{"compound": "orthorhombic MnO3Te", "space_group": "#62", "system": "calculated at 300 K", "method": "r²SCAN+U", "cubic forces at classical thermal displacements percent of harmonic": 16, "four phonon percent of heat carrying phonons scattering": 9, "tunnelling percent of conductivity": 19}